C10H15NO3 (P21, no. 4) by r2SCAN + spin-orbit coupling → valence spin splitting 0.00 meV, conduction spin splitting 0.00 meV
Ba4PbS5 (I4, no. 79) by r2SCAN + spin-orbit coupling → valence spin splitting 1 meV, conduction spin splitting 0.00 meV
Na2PdCl6 (R-3, no. 148) by r2SCAN + spin-orbit coupling → valence spin splitting 0.00 meV, valence spin splitting coefficient α 0.00 eV Å, conduction spin splitting 0.00 meV, conduction spin splitting coefficient α 0.00 eV Å
Mg14CdZnO16 (P4/mmm) by r2SCAN + spin-orbit coupling → valence spin splitting 0.00 meV, valence spin splitting coefficient α 0.00 eV Å, conduction spin splitting 0.00 meV, conduction spin splitting coefficient α 0.00 eV Å